First-principles data

- Cs3NaTe4 [Immm]: r2SCAN conduction-band effective mass 0.28 m₀
- monoclinic Al1 Cr1 V1 [C2/m]: r2SCAN atomization energy per atom 4.11 eV per atom, volumetric mass density 5.09 g/cm³
- rhombohedral In5 N4 P1 [R3m]: SevenNet-l3i5 (machine-learned potential) lowest q = 0 optical phonon frequency ν<sub>opt</sub> (minus sign if imaginary) 40.03 cm-1
- FeNb2O6 [C2/m], (010) surface, 5.6 Å film: HSE06 maximum spin magnetic moment on a single atom 3.581 μB
- tetragonal Ba4 Hf3 O10 [I4/mmm], CB electrons: HSE06 + SOC absolute Seebeck coefficient S(T = 300 K) at doping level N = 1e+18 cm⁻³ -483 uV/K, absolute Seebeck coefficient S(T = 300 K) at doping level N = 1e+19 cm⁻³ -292 uV/K, absolute Seebeck coefficient S(T = 300 K) at doping level N = 1e+20 cm⁻³ -152 uV/K, absolute Seebeck coefficient S(T = 300 K) at doping level N = 1e+21 cm⁻³ -45 uV/K
- CdZnTe<sub>2</sub>(100) [zincblende (110)]/SiC(110) (F-43m) heterostructure: r2SCAN+rVV10 with HSE06 band edges valence band discontinuity ΔE<sub>v</sub> (positive if higher in CdZnTe<sub>2</sub>) 0.96 eV, conduction band discontinuity ΔE<sub>c</sub> (positive if higher in CdZnTe<sub>2</sub>) 0.26 eV
- tetragonal Br5 Cl1 Cs2 Zr1 [I4mm]: HSE06 calculated VBM–CBM gap 3.8 eV
- orthorhombic Au3 Mo1 [Pmmn]: r2SCAN DOS within ~0.2 eV of E<sub>F</sub> 0.905 states/eV per atom, spin polarization near the Fermi level 41.34 %, maximum spin magnetic moment on a single atom 1.531 μB
- Ca7MgTi8O24 [I-4m2]: HSE06 volumetric mass density 4.05 g/cm³, decomposition energy (negative if stable) 46 meV/atom
- cubic Hf<sub>3</sub>N<sub>4</sub>: r2SCAN+rVV10 polycrystalline shear modulus G 130 GPa, tensile modulus (isotropic) 329 GPa, isotropic Poisson's ratio 0.265, stiffness matrix element C11 433 GPa, stiffness matrix element C12 134 GPa, stiffness matrix element C13 134 GPa
- orthorhombic Cu1 Rh2 W1 [Pmmn]: r2SCAN ⟨V<sub>Bader</sub>⟩(W) 13.5 Å3, ⟨V<sub>Bader</sub>⟩(Rh) 15.1 Å3, ⟨V<sub>Bader</sub>⟩(Cu) 10.7 Å3
- monoclinic Nb1 Ta6 W3 [P2<sub>1</sub>/m], (010) surface: r2SCAN surface energy per unit area 2.8 J/m²
- Y4Pd3Pt [Pm]: r2SCAN plasma energy ħω_p 3.67 eV, root mean square (RMS) electron velocity on the Fermi surface 4.23 ×10⁵ m/s, ρλ 16.3 ×10⁻¹⁶ Ω m², lowest plasma frequency ω<sub>p</sub> 3.03 eV, ħω_p (max) 4.15 eV, resistivity–mean free path product along the best axis 13.1 ×10⁻¹⁶ Ω m²
- hexagonal Cu3 Ge1 Ta2 [P6<sub>3</sub>/mmc]: r2SCAN principal component of the electric field gradient at the tantalum site -4.61 ×10²¹ V/m², EFG asymmetry (Ta) 0.00, magnitude of C<sub>Q</sub>(Ta) 353 MHz, maximum tantalum nuclear quadrupole resonance (NQR) frequency 75.7 MHz, principal component of the electric field gradient at the copper site -2.33 ×10²¹ V/m², EFG asymmetry (Cu) 0.58
- K3NpO4 [P2/c]: r2SCAN per-axis rms displacement of K atoms from equilibrium at 0 K 0.064 Å, per-axis rms displacement of Np atoms from equilibrium at 0 K 0.029 Å, per-axis rms displacement of O atoms from equilibrium at 0 K 0.061 Å
- trigonal Bi2 Ca1 Sr2 [P-3m1]: HSE06 + SOC intrinsic electrical conductivity in the a direction divided by the relaxation time at 300 K 0.0010 ×10¹⁸ per Ω m s, intrinsic electrical conductivity in the a direction divided by the relaxation time at 600 K 0.076 ×10¹⁸ per Ω m s, intrinsic electrical conductivity in the a direction divided by the relaxation time at 900 K 0.41 ×10¹⁸ per Ω m s, c-axis electrical conductivity per relaxation time σ/τ of the undoped material at 300 K 0.0023 ×10¹⁸ per Ω m s, c-axis electrical conductivity per relaxation time σ/τ of the undoped material at 600 K 0.14 ×10¹⁸ per Ω m s, c-axis electrical conductivity per relaxation time σ/τ of the undoped material at 900 K 0.67 ×10¹⁸ per Ω m s
- Co2Pt3Ni2 [Cm]: PBEsol+DMFT maximum PM-phase persistent d-shell moment 1.646 μB, largest instantaneous d-shell magnetic moment 1.911 μB
- double perovskite LiBa<sub>2</sub>OsO<sub>6</sub>: HSE06 calculated direct gap E<sub>g</sub>^dir 1.15 eV
- Ca2B2O5 [P21/c]: r2SCAN average vibrational frequency of the calcium atoms 227 cm-1, average vibrational frequency of the boron atoms 903 cm-1, average vibrational frequency of the oxygen atoms 491 cm-1
- AlSnO(BO3) [Pnma]: r2SCAN Al rms displacement from equilibrium along a, ⟨u_a²⟩^(1/2), at 298 K 0.071 Å, root mean square displacement (RMSD) of Al along the crystallographic b axis at 298 K 0.056 Å, root mean square atomic displacement (Al, ∥ c, 298 K) 0.066 Å, Sn rms displacement from equilibrium along a, ⟨u_a²⟩^(1/2), at 298 K 0.080 Å, root mean square displacement (RMSD) of Sn along the crystallographic b axis at 298 K 0.074 Å, root mean square atomic displacement (Sn, ∥ c, 298 K) 0.069 Å
- orthorhombic F1 Mo1 Na3 O4 [Pnma]: r2SCAN ΔE<sub>f</sub> -2.4 eV per atom
- tetragonal Nb1 Pt2 Zn3 [P4/mmm], on the lattice of NbNi2Zn3: PBEsol phonon-limited in-plane resistivity ρ<sub>ab</sub> at 300 K 7.530 μΩ-cm, c-axis ρ<sub>e</sub>-ph at 300 K 10.41 μΩ-cm, electron-phonon coupling constant λ 0.224, mean free path l<sub>e</sub> of conduction electrons at 300 K 23.34 nm
- monoclinic Ca3 P4 Si2 [P2<sub>1</sub>/c], p-type transport: HSE06 + SOC absolute Seebeck coefficient S(T = 900 K) at doping level N = 1e+18 cm⁻³ 598 uV/K, absolute Seebeck coefficient S(T = 900 K) at doping level N = 1e+19 cm⁻³ 400 uV/K, absolute Seebeck coefficient S(T = 900 K) at doping level N = 1e+20 cm⁻³ 212 uV/K, absolute Seebeck coefficient S(T = 900 K) at doping level N = 1e+21 cm⁻³ 88 uV/K
- monoclinic Eu1 O7 Si2 V1 [C2], europium-151 Mössbauer spectra: r2SCAN Eu IS vs. EuF<sub>3</sub> -3.6 mm/s